First-principles data

Calculations on orthorhombic La(CO₃)(OH) in P2₁2₁2₁, No. 19 with r²SCAN yield a phonon entropy S_ph(50 K) of 9.8 J/(mol K), a phonon entropy S_ph(100 K) of 35.0 J/(mol K), a phonon entropy S_ph(200 K) of 84.7 J/(mol K), a phonon entropy S_ph(298 K) of 123.9 J/(mol K), a phonon entropy S_ph(600 K) of 212.1 J/(mol K) and a phonon entropy S_ph(1000 K) of 288.4 J/(mol K). Calculations on Nb₂SbO₆ in C2/c, No. 15 with r²SCAN yield an energy above hull (E_hull) of 71 meV per atom, a cohesive energy (E_coh) of 6.06 eV per atom, a N(E_F) of 0.13 per eV per atom, a bare Sommerfeld coefficient of 2.88 mJ/(mol K²), a mass per unit volume of 5.76 g cm⁻³ and a DFT+SOC formation energy of -2.447 eV per atom.